First-principles data

NbMoHfC (space group P-6m2) by SevenNet-0 (machine-learned potential) => compression modulus 164 GPa